Simulation summary

Compound; Symmetry; Case; Functional; Remark; Result
SrNi₃(CO₃)₄; R32, #155; -; r2SCAN+U; -; "electron density of states mass 7.1 m_e; effective density of conduction states at 300 K 4.7e+20 per cm³; distance to the next conduction band of its spin 0.05 eV; distance to the conduction bottom of the other spin 0.15 eV; hole mass 2.8 m_e; hole density of states mass 2.2 m_e"
Se (101̄0) on a ferroelectric orthorhombic HfO₂ (110) substrate; -; -; r2SCAN+rVV10; -; "work of separation 0.535 J/m²; shortest distance across 2.34 Å; interface dipole 0.377 eV"
RbLiCN₂; P2/c, #13; -; r2SCAN; -; mean electron mass 0.87 m_e
CsTiI₃; P6₃/mmc, #194; -1% (101̄0) biaxial strain; HSE06; -; largest spin moment on one atom 1.542 μB
AgCoTe₄; C2/m, #12; -; r2SCAN+rVV10; -; "elastic constant (C11) 95.1 GPa; elastic constant (C12) 22.2 GPa; elastic constant (C13) 28.1 GPa; elastic constant (C22) 109 GPa; elastic constant (C23) 39.0 GPa; elastic constant (C33) 66.3 GPa"
Ba₃BeO₄; R3̄c, #167; gold interstitial; r2SCAN, against HSE06's band edges; -; "defect's donor level, below the conduction-band bottom 1.99 eV; defect's acceptor level, above the valence-band top 2.26 eV; defect's deepest level, from the nearer band edge 1.99 eV"
C10H7N3; P-1; +2.4% biaxial strain in the (010) plane; rVV10; doubtful; mean electron mass 7.82 m_e
P6/mmm ThNi2(10-10) on P42/nmc Zn3P2(100); -; -; r2SCAN+rVV10; this method failed a lab check: work of separation; work of separation 3.35 J/m²